Simulation summary

| formula | space group | case | theory | maximum distance from Li to its first-shell neighbors [Å] | strain perpendicular to the (001) plane [%] |
|---|---|---|---|---|---|
| Li2InAlSeS3 | P1 | -1.6% biaxial strain in the (001) plane | HSE06 | 2.535 | 1.885 |